First-principles data

| compound | symmetry | case | measured | functional | remark | result |
|---|---|---|---|---|---|---|
| NaCl-type LiH | - | - | linear thermal expansion coefficient 35.2 10⁻⁶/K (NaCl type, 293 K, true coefficient, dilatometry), heat capacity 27.9 J/(mol K) (298.15 K), standard entropy 20 J/(mol K) (cubic) | DFT-PBEsol | doubtful | isotropically averaged linear thermal expansion coefficient (TEC) at 300 K 27.17 10⁻⁶/K; mode-averaged Grüneisen parameter at T = 300 K 1.087; isobaric heat capacity at 300 K 27.36 J/(mol K); S(298.15 K) 17.650 J/(mol K) |
| ZrRu4Ga3 | R-3m, no. 166 | - | - | DFT-r2SCAN | - | energy above hull (E_hull) 10 meV/atom; E_coh per atom 5.41 eV atom⁻¹; total DOS at the Fermi energy 0.70 per eV per atom; bare linear specific-heat coefficient γ_b 13.28 mJ/(mol K²); ρ 10.14 g/cm^3 |
| TiW2 | Fd-3m, no. 227 | - | - | PBEsol+DMFT | - | electronic specific heat coefficient 3.237 mJ/(mol K²) |
| MgZn2TeO6 | C2/c, no. 15 | - | - | DFT-r2SCAN | - | C_V at 50 K 24 J/(mol K); C_V at 100 K 70 J/(mol K); C_V at 200 K 143 J/(mol K); C_V at 298 K 185 J/(mol K); C_V at 600 K 229 J/(mol K); C_V at 1000 K 242 J/(mol K) |
| ZnCN2 | I-42d, no. 122 | - | - | r2SCAN, harmonic, at constant volume | - | r2SCAN harmonic phonon heat capacity at 298 K 65.6 J/(mol K) |
| GaCr12N6 | R-3, no. 148 | - | - | r2SCAN, harmonic | - | upper edge divided by lower edge of the lowest-frequency gap in the r2SCAN phonon spectrum (set to 1 without a gap) 1.33; zero-point vibrational energy (ZPVE) from the r2SCAN meta-GGA 63.0 meV/atom; phonon entropy at 298 K calculated with r2SCAN 380 J/(mol K); harmonic ρc_v(298 K) from r2SCAN 3.4 MJ/(m³·K) |
| Mo2RuNi | P4/mmm | - | - | DFT-r2SCAN | - | lowest zone-centre optic mode frequency (negative when imaginary) 139.8 1/cm; isotropically averaged linear thermal expansion coefficient (TEC) at 300 K 7.180 10⁻⁶/K; mode-averaged Grüneisen parameter at T = 300 K 2.096; isobaric heat capacity at 300 K 96.48 J/(mol K); S(298.15 K) 121.08 J/(mol K) |
| CdZn2S3 | Cc | - | - | DFT-r2SCAN | - | C_V at 50 K 41.4 J/(mol K); C_V at 100 K 81.6 J/(mol K); C_V at 200 K 123.0 J/(mol K); C_V at 298 K 136.2 J/(mol K); C_V at 600 K 146.4 J/(mol K); C_V at 1000 K 148.2 J/(mol K) |
| La6SnS4 | Cmcm | - | - | r2SCAN+rVV10 | - | energy above hull (E_hull) 33 meV/atom; E_coh per atom 5.71 eV atom⁻¹; total DOS at the Fermi energy 0.63 per eV per atom; bare linear specific-heat coefficient γ_b 16.3 mJ/(mol K²); ρ 5.79 g/cm^3; spin-orbit-corrected formation energy per atom -1.970 eV atom⁻¹ |
| La2RhAgZn4 | Amm2, no. 38 | - | - | DFT-r2SCAN | - | energy above hull (E_hull) 46 meV/atom; E_coh per atom 3.20 eV atom⁻¹; total DOS at the Fermi energy 0.50 per eV per atom; bare linear specific-heat coefficient γ_b 9.44 mJ/(mol K²); ρ 7.76 g/cm^3 |
| VMn4Al3 | P4/mmm, no. 123 | - | - | DFT-r2SCAN | - | energy above hull (E_hull) 50 meV/atom; E_coh per atom 3.84 eV atom⁻¹; total DOS at the Fermi energy 0.45 per eV per atom; bare linear specific-heat coefficient γ_b 8.40 mJ/(mol K²); ρ 5.20 g/cm^3 |
| Y2ScZn6 | P6/mmm, no. 191 | - | - | DFT-r2SCAN | - | energy above hull (E_hull) 31 meV/atom; E_coh per atom 2.76 eV atom⁻¹; total DOS at the Fermi energy 0.56 per eV per atom; bare linear specific-heat coefficient γ_b 11.88 mJ/(mol K²); ρ 5.96 g/cm^3 |
| In20Ge25As6Se49 glass | - | - | - | r2SCAN+rVV10 | a learned potential made the glass | phonon entropy at 300 K 4.98 k_B per atom; zero-point vibrational energy (ZPVE) 24.7 meV/atom |
| TiVCrMn | P4mm, no. 99 | - | - | DFT-r2SCAN | - | energy above hull (E_hull) 51 meV/atom; E_coh per atom 4.08 eV atom⁻¹; total DOS at the Fermi energy 0.83 per eV per atom; bare linear specific-heat coefficient γ_b 7.84 mJ/(mol K²); ρ 6.15 g/cm^3 |
| amorphous Fe73B15Ti12 | - | - | - | DFT-r2SCAN | a learned potential made the glass | phonon entropy at 300 K 3.14 k_B per atom; zero-point vibrational energy (ZPVE) 45.5 meV/atom |
| (In2O3)0.555(Ga2O3)0.264(SnO2)0.182 glass | - | - | - | r2SCAN+rVV10 | a learned potential made the glass | phonon entropy at 300 K 2.56 k_B per atom; zero-point vibrational energy (ZPVE) 64.1 meV/atom |
| Sr2Zn3Ga | Fmmm, no. 69 | - | - | DFT-r2SCAN | - | energy above hull (E_hull) 5 meV/atom; E_coh per atom 2.14 eV atom⁻¹; total DOS at the Fermi energy 0.64 per eV per atom; bare linear specific-heat coefficient γ_b 9.12 mJ/(mol K²); ρ 4.87 g/cm^3 |
| orthorhombic MnAl6 | - | - | - | PBEsol+DMFT at 600 K with a fixed double counting | - | proportion of states on the magnetic ions at the poorer edge of the DMFT band gap, defined as 0 if the gap is absent or set by a broad band 0.00 %; electronic heat capacity coefficient by DMFT 5.81 mJ/(mol K²) |
| CaAg3 | P6_3/mmc, no. 194 | - | - | DFT-r2SCAN | - | energy above hull (E_hull) 60 meV/atom; E_coh per atom 2.85 eV atom⁻¹; total DOS at the Fermi energy 0.34 per eV per atom; bare linear specific-heat coefficient γ_b 3.24 mJ/(mol K²); ρ 7.26 g/cm^3 |
| GeSi5C6 | Pmm2, no. 25 | - | - | DFT-r2SCAN | - | lowest zone-centre optic mode frequency (negative when imaginary) 173.7 1/cm; isotropically averaged linear thermal expansion coefficient (TEC) at 300 K 2.446 10⁻⁶/K; mode-averaged Grüneisen parameter at T = 300 K 0.747; isobaric heat capacity at 300 K 166.3 J/(mol K); S(298.15 K) 111.66 J/(mol K) |
| BaSrAuSi3 | Fmmm, no. 69 | - | - | DFT-r2SCAN | - | energy above hull (E_hull) 6 meV/atom; E_coh per atom 4.21 eV atom⁻¹; total DOS at the Fermi energy 0.13 per eV per atom; bare linear specific-heat coefficient γ_b 1.92 mJ/(mol K²); ρ 5.61 g/cm^3; spin-orbit-corrected formation energy per atom -0.681 eV atom⁻¹ |
| ScCo | Pm-3m, no. 221 | - | - | r2SCAN, harmonic | - | upper edge divided by lower edge of the lowest-frequency gap in the r2SCAN phonon spectrum (set to 1 without a gap) 1; zero-point vibrational energy (ZPVE) from the r2SCAN meta-GGA 35.9 meV/atom; phonon entropy at 298 K calculated with r2SCAN 57.4 J/(mol K) |
| FeCo6Ni | Amm2, no. 38 | - | - | DFT-r2SCAN | - | energy above hull (E_hull) 82 meV/atom; E_coh per atom 4.69 eV atom⁻¹; total DOS at the Fermi energy 0.79 per eV per atom; bare linear specific-heat coefficient γ_b 14.88 mJ/(mol K²); ρ 9.00 g/cm^3 |
| HgPbS | P3m1, no. 156 | - | - | DFT-PBEsol | - | lowest zone-centre optic mode frequency (negative when imaginary) 57.62 1/cm; isotropically averaged linear thermal expansion coefficient (TEC) at 300 K 25.44 10⁻⁶/K; mode-averaged Grüneisen parameter at T = 300 K 1.338; isobaric heat capacity at 300 K 75.45 J/(mol K); S(298.15 K) 156.99 J/(mol K) |
| TiWSe2Te2 | P-6m2 | on the lattice of NbWSe2Te2 | - | PBEsol+DMFT | - | electronic specific heat coefficient 5.874 mJ/(mol K²) |
| Ge13Si20Sb25Se42 glass | - | - | - | r2SCAN+rVV10 | a learned potential made the glass | phonon entropy at 300 K 4.58 k_B per atom; zero-point vibrational energy (ZPVE) 32.2 meV/atom |
| HoMo3B7 | Pnma | - | - | DFT-r2SCAN | - | energy above hull (E_hull) 0.0 meV/atom; total DOS at the Fermi energy 0.24 per eV per atom; bare linear specific-heat coefficient γ_b 6.2 mJ/(mol K²); ρ 8.05 g/cm^3 |
| Mn3Ir | P63/mmc | - | - | DFT-r2SCAN | - | S_vib(50 K) 10.8 J/(mol K); S_vib(100 K) 40.4 J/(mol K); S_vib(200 K) 93.2 J/(mol K); S_vib(298 K) 129.6 J/(mol K); S_vib(600 K) 196.8 J/(mol K); S_vib(1000 K) 247.2 J/(mol K) |
| Y2ZrS5 | Pnma, no. 62 | - | - | DFT-r2SCAN | - | S_vib(50 K) 15.2 J/(mol K); S_vib(100 K) 61.6 J/(mol K); S_vib(200 K) 156.0 J/(mol K); S_vib(298 K) 224.8 J/(mol K); S_vib(600 K) 357.6 J/(mol K); S_vib(1000 K) 458.4 J/(mol K) |
| TaRu5 | Cmmm | - | - | PBEsol+DMFT | - | electronic specific heat coefficient 16.764 mJ/(mol K²) |
| BaVS3 | - | thin film exposing the (110) face, thickness ≈ 11 Å, Te substituted for the outermost S | - | PBEsol+DMFT | - | electronic specific heat coefficient 29.360 mJ/(mol K²) |
| ScV2(110) surface | I4/mmm, no. 139 | film 4.5 angstroms in thickness | - | PBEsol+DMFT | - | electronic specific heat coefficient 23.748 mJ/(mol K²) |